Compound; Space group; System; Functional; Remark; Result
Ag3ZrTe4; P-43m, No. 215; -; the RPA on the volume (on r2SCAN's orbitals); -; volume by the RPA 31.97 Å³ per atom
ZnSb2O4; P42/mbc, No. 135; -; r2SCAN; -; bulk modulus 54 GPa
MgFeRhIr; F-43m, No. 216; -; r2SCAN; -; net magnetic moment 1.06 μB/atom
LaAl0.75Sc0.25O3/NaTa0.5Sb0.5O3 on LaAl0.75Sc0.25O3(001); -; -; a dielectric-dependent hybrid+SOC; this method failed a lab check: barrier for electrons; electron barrier from the first layer into the second -1.06 eV
CIN; R3m, No. 160; -; r2SCAN+D3(BJ); -; volume 25.7 Å³/atom
Zr3Ni3As4; I-43d, No. 220; -; r2SCAN; -; bulk modulus 150 GPa
CaIr2O5; Cmc21; -; r2SCAN; the magnetic order is undecided; "largest atomic moment 0.29 μB; magnetisation 0.00 T; size of the spin polarisation at Fermi level 0.00 %; lead of parallel spins over the best other order 0.0 meV per magnetic atom"
WAlO4; Cmmm; -2% biaxial strain in the (001) plane; r2SCAN; -; "longest distance from Al to its first shell of neighbours 1.886 Å; strain normal to the (001) plane 1.482 %"
YFeSi2; P21/m; (001) surface, ending in Si over Y; r2SCAN; -; work function 4.55 eV
Rb2HfO2(OH)2; C2/m, No. 12; -; r2SCAN; -; "mean Bader charge (Rb) 0.85 e; mean Bader charge (Hf) 2.66 e; mean Bader charge (O) -1.37 e; mean Bader charge (H) 0.55 e"
LiSr2AgO4; P4/mmm; -3% uniaxial strain along [001]; r2SCAN; -; lowest optical phonon at the zone centre (negative if imaginary) 113.2 cm⁻¹
CdInIBr4; C2/m, No. 12; -; r2SCAN+rVV10; -; "field gradient Vzz (I) -43.6 ×10²¹ V/m²; field gradient's asymmetry (I) 0.40; quadrupole coupling size (I) 726 MHz; highest NQR line (I) 211 MHz"
Ca8Sb5P; I-4; -; r2SCAN+rVV10; -; "states at the Fermi level per eV per atom of its element (Ca 3d) 0.27; states at the Fermi level per eV per atom of its element (Sb 5s) 0.007; states at the Fermi level per eV per atom of its element (Sb 5p) 1.23; states at the Fermi level per eV per atom of its element (P 3p) 0.38"
ZrxCe1−xO2 (x = 0.875); P21/c, No. 14; random mixed crystal; HSE06; -; theoretical band gap with spin-orbit coupling 3.74 eV
MgZn4Te5; P3m1, No. 156; -; r2SCAN+rVV10; -; "lattice thermal conductivity along a at 300 K by the Boltzmann equation in r2SCAN 12.42 W/(m K); lattice thermal conductivity along b at 300 K by the Boltzmann equation in r2SCAN 12.42 W/(m K); lattice thermal conductivity along c at 300 K by the Boltzmann equation in r2SCAN 7.53 W/(m K); free path beyond which half of the heat is carried at 300 K by the Boltzmann equation in r2SCAN 283.1 nm; mean lattice thermal conductivity with one isotope of each element at 300 K by the Boltzmann equation in r2SCAN 11.19 W/(m K); share of the heat-carrying phonons' scattering that is by four-phonon collisions at 300 K by the Boltzmann equation in r2SCAN 22.3 %"
Na2Mg2N; R-3m, No. 166; -; r2SCAN; -; "logarithmic mean energy of the phonons that couple in r2SCAN 18.8 meV; product of λ and the phonons' mean square energy in r2SCAN 186 meV²"
KCu4AsS4; P21; N on S's site, site 2a at 0.04 0.44 0.6; r2SCAN with HSE06 band edges; -; "transition level above valence band (0/-1) 0.15 eV; transition level below conduction band (0/-1) 2.10 eV"
La2AuGa; P4/mmm, No. 123; -; r2SCAN; -; "states at the Fermi level per eV per atom of its element (La 5d) 0.97; states at the Fermi level per eV per atom of its element (La 4f) 0.11; states at the Fermi level per eV per atom of its element (Au 5d) 0.11; states at the Fermi level per eV per atom of its element (Ga 4s) 0.039; states at the Fermi level per eV per atom of its element (Ga 4p) 0.53"
PrNi4B; P6/mmm, No. 191; -; r2SCAN; -; "shear modulus 75.8 GPa; Young's modulus 196 GPa; Poisson ratio 0.30; density 8.38 g/cm³; hydrostatic bulk modulus 161 GPa; universal anisotropy index 0.06"
C12H9Br2O4P; Pc, No. 7; -; r2SCAN+rVV10; -; "electrons per atom (filled shells, C 2p) 2.8; band centre from the valence band top (filled shells, C 2p) -4.50 eV; electrons per atom (filled shells, H 1s) 0.7; band centre from the valence band top (filled shells, H 1s) -5.75 eV; electrons per atom (filled shells, P 3p) 1.1; band centre from the valence band top (filled shells, P 3p) -7.10 eV"
KLiSi2O5; P21, No. 4; -; r2SCAN; -; "bulk over shear modulus 1.27; longitudinal sound speed 6.02 km/s; transverse sound speed 3.73 km/s; mean sound speed 4.11 km/s; Debye temperature 519 K; minimum lattice thermal conductivity 1.4 W/(m K)"
Mg2CuIn; Amm2; -; r2SCAN; -; states at the Fermi level 0.30 per eV per atom
La2NiRuO6; P21/c; -; r2SCAN+U; -; "mean Bader basin volume (La) 17.3 Å³; mean Bader basin volume (Ni) 8.4 Å³; mean Bader basin volume (Ru) 10.4 Å³; mean Bader basin volume (O) 11.6 Å³"
C; Fd-3m; Cu on C's site; HSE06; -; "relaxation energy (electron capture at charge 0) 0.17 eV; mean phonon energy (electron capture at charge 0) 99 meV; lower bound on the Huang Rhys factor (electron capture at charge 0) 1.7"
Na6Mn3Cl14; P3, No. 143; -; r2SCAN+U+rVV10; -; "electron density of states mass 15 m_e; effective density of conduction states at 300 K 1.4e+21 per cm³; distance to the next conduction band of its spin 0.00 eV; distance to the conduction bottom of the other spin 1.77 eV; hole mass 15 m_e; hole density of states mass 9.1 m_e"
YbAuIn2; Cmcm, No. 63; -; r2SCAN; -; "mean Bader basin volume (Yb) 17.9 Å³; mean Bader basin volume (Au) 27.2 Å³; mean Bader basin volume (In) 23.8 Å³"
PbBi2Se2S2; R-3m, No. 166; -; r2SCAN+SOC; -; "valence spin splitting 0.00 meV; valence spin splitting coefficient α 0.00 eV Å; conduction spin splitting 0.00 meV; conduction spin splitting coefficient α 0.00 eV Å"
Ta2MoSe6; C2/m; -; r2SCAN+rVV10; -; mean interband ε2 from 800 to 2500 nm 9.0
NaSnH; P21/m; -; PBEsol; -; "density 3.784 g/cm³; mean distance to the nearest neighbour 2.040 Å; lattice constant a 4.862 Å; lattice constant b 4.541 Å; lattice constant c 6.034 Å; β of the conventional cell 109.9 °"
ZnGeAs2(110)/ZnGeP2(110) junction; -; -; r2SCAN+rVV10; -; "work of separation 1.87 J/m²; shortest distance across 2.32 Å; interface dipole -0.14 eV"
SnPtS2Se2; Imm2, No. 44; -; PET-OMat-S (machine-learned potential); -; bulk modulus 37 GPa
Sc2Pd6Ga; R-3m, No. 166; -; r2SCAN; -; density 8.76 g/cm³